Simulation summary

Crystal & Method & Remark & CBM of the second layer relative to the first layer [eV] \\
\hline
BaTiO3/Ba0.5Ca0.5Zr0.75Ti0.25O3 (substrate: Ba0.5Ca0.5Zr0.75Ti0.25O3(001)) & a dielectric-dependent hybrid+SOC & this method failed a lab check: barrier for electrons & 0.741 \\